r2SCAN meta-GGA run on Sr2CaSbO6 in P21/c, element: O finished: mean O 1s core-level shift due to screening = 0.30 eV